Calculated properties

HgZnSe2 in P-4m2
functional: G₀W₀@r2SCAN (with r2SCAN's spin-orbit coupling added)
calculated minimum direct band gap (G0W0+SOC): 0.83 eV
calculated offset of the smallest direct gap above the band gap in G0W0 with SOC: 0.00 eV